| Compound | Space group | Functional | Result |
|---|---|---|---|
| tungsten ditelluride | R3m, #160 | rVV10 | unit cell volume (hexagonal axes) 242.6 Å³; number of formula units Z 3 |
| GaAl3N4 | P3m1 | GGA-PBEsol | unit-cell volume 85.51 Å³; number of formula units Z 1 |
| aluminum indium gallium antimonide (AlIn₂Ga₃Sb₆) | P31m, #157 | PET-OMAD-S (machine-learned potential) | unit cell volume 366.8 Å³; number of atoms in the cell 12 |
| Mg₂HfAl₅ intermetallic | I4/mmm, #139 | r²SCAN | volume of the conventional unit cell 283.0 Å³; number of atoms in the cell 16 |
| PtAu₅Cu₆ intermetallic | Immm, #71 | EAM (force field) | unit cell volume 338.4 Å³; number of atoms in the cell 24 |
| ScFeGa₄Al intermetallic | P4/mmm, #123 | r²SCAN | conventional cell volume (Z = 1) 113.7 Å³ |
| silver aluminum telluride | Pna2₁, #33 | HSE06 | conventional cell volume (Z = 4) 494.1 Å³; volume per atom 30.88 Å³ |
| magnesium indium sulfide | Pnma, #62 | r2SCAN+rVV10 | volume of the conventional unit cell (Z = 4) 618.0 Å³; volume per atom 22.07 Å³ |
| SrSbVO₅ | P-1, #2 | GGA-PBEsol | unit cell volume (Z = 2) 247.1 Å³ |
| potassium sodium fluoride (K₃NaF₄) | Pm-3m, #221 | r²SCAN | cell volume V 140.3 Å³; number of formula units Z 1 |
| Cu₃SbSe₄ | I-42m, #121 | r2SCAN+rVV10 | volume of the conventional unit cell 356.6 Å³; number of formula units Z 2; volume per atom 22.29 Å³ |
| C₁₇H₁₆OS | P-1, #2 | r2SCAN+rVV10 | cell volume V (Z = 2) 650.3 Å³ |
| bismuth ruthenium titanium oxide (BiRuTi₂O₆) | R3, #146 | PET-OMat-S (machine-learned potential) | volume of the unit cell (hexagonal axes) 352.4 Å³; number of formula units Z 3 |
| Cd₂STe | P4/mmm, #123 | PET-OMAD-S (machine-learned potential) | unit-cell volume (4 atoms) 94.59 Å³ |
| ZnLaPO | P4/nmm, #129 | MACE-MPA-0 (machine-learned potential) | unit cell volume 145.3 Å³; number of formula units Z 2 |
| SnGe3O8 | R-3 | rigid-ion Morse (force field) | unit cell volume (hexagonal axes) 341.6 Å³; number of formula units Z 3 |
| lanthanum zirconium fluoride (LaZrF₇) | P2₁, #4 | r²SCAN | unit cell volume (Z = 2) 313.7 Å³; volume per atom 17.43 Å³ |
| magnesium zinc sulfide (Mg₂Zn₃S₅) | Imm2, #44 | r²SCAN | unit cell volume 415.4 Å³; number of atoms in the cell 20 |
| niobium | Im-3m, #229 | AM05 | unit cell volume (2 atoms) 35.12 Å³ |
| TaW3B4 | Cm | MACE-MPA-0 (machine-learned potential) | volume of the unit cell (16 atoms) 171.2 Å³ |
| calcium zirconium oxide (CaZrO₂) | P6₃/mmc, #194 | GGA-PBE | volume of the unit cell 102.0 Å³; number of formula units Z 2 |
| HfCa₂NF₅ | Imm2, #44 | r²SCAN | unit-cell volume (Z = 2) 230.9 Å³ |
| ZrHfSiO₆ | P3m1, #156 | MACE-MPA-0 (machine-learned potential) | volume of the unit cell (Z = 1) 90.88 Å³ |
| iridium tin telluride (IrSnTe₄) | P2/m, #10 | rev-vdW-DF2 | volume of the unit cell 172.5 Å³; number of atoms in the cell 6 |
| Cs3AgAuCl2Br3 | I4mm | HSE06 | unit cell volume 763.5 Å³; number of atoms in the cell 20; volume per atom 38.17 Å³ |
| WMo₁₀ intermetallic | C2/m, #12 | GGA-PBEsol | unit cell volume (Z = 2) 337.9 Å³; volume per atom 15.36 Å³ |
| Pt₅Cu intermetallic | P-62m, #189 | EAM (force field) | unit-cell volume 86.61 Å³; number of formula units Z 1 |
| potassium magnesium bismuth iodide (KMgBiI₆) | P312, #149 | HSE06 | unit cell volume 407.5 Å³; number of atoms in the cell 9; volume per atom 45.28 Å³ |
| WAl2 | Fm-3m | AM05 | unit cell volume (12 atoms) 221.8 Å³ |
| Fe₃Pt₂ intermetallic | I4/mmm, #139 | r²SCAN | cell volume (Z = 2) 136.4 Å³ |
| SrEuMg4Sb4 | P2/m | PET-OMat-S (machine-learned potential) | unit cell volume 303.1 Å³; number of formula units Z 1 |
| B₅P₄Sb | Imm2, #44 | LDA | volume of the unit cell (Z = 2) 247.7 Å³; volume per atom 12.39 Å³ |